compound, space group, theory, total magnetic moment per formula unit [μB]
SrSbSe2F, "P4/nmm, tetragonal", vdW-DF3-opt2, 0.00